Computed values

Calculations on InOSc3 (space group Pm-3m) with r2SCAN+rVV10, quasi-harmonic to first order, at constant pressure, with the electrons' part, if any yield a CP (r²SCAN, T = 300 K) of 116.0 J/(mol K). With r²SCAN, we obtain for Al2Au4Zr (space group Pnma) an E above hull of 36 meV atom⁻¹, a cohesion energy of 4.28 eV atom⁻¹, a Fermi-level density of states of 0.36 per eV per atom, a bare linear specific-heat coefficient γb of 5.88 mJ/(mol K²), a crystallographic density Dx of 12.38 g/cm3 and a formation energy with SOC of -0.514 eV atom⁻¹.